Calculated properties

Calculations on ScZr3 in Pmm2 with DFT (r2SCAN) yield a free-carrier plasma energy without interband screening of 3.04 eV, a lowest principal unscreened plasma frequency of 2.39 eV, a first (lowest) plasmon energy of 7.23 eV, a solar absorptance of an opaque sample of 39 %, a luminous transmittance of a 10 nm thick film of 17 % and a hyperbolic bandwidth of 0.00 eV.